DFT results

Formula; Space group; Case; Method; Remark; Result
Sb2SSeTe; R3m; free-standing 2D crystal, layer count 1; PBE+D3(BJ); doubtful; surface ionization energy 5.4 eV
antiperovskite Ca3SbN(110); -; -; r2SCAN+rVV10; -; surface ionization energy 2.0 eV
Ag2GeS3(010); Cmc2_1; thickness t = 3.5 Å; PBE; -; surface ionization energy 5.4 eV
HfSnO4(010); Cmmm; thickness t = 6.8 Å; PBE; -; surface ionization energy 7.8 eV
Li2Sr2CTe(100); Pmn2_1; thickness t = 8.2 Å; PBE+D3(BJ); -; surface ionization energy 1.6 eV
BiSb3S6; -; free-standing 2D crystal, biaxial strain ε_∥ = +1.6%; PBE+D3(BJ); -; ionization energy 5.9 eV
BiSbTe3; -; sheet, +1% biaxial strain in its plane; PBE0@PBE; doubtful; ionization energy 5.7 eV
BN; -; free-standing 2D crystal; revPBE+D3(BJ); -; ionization energy 5.7 eV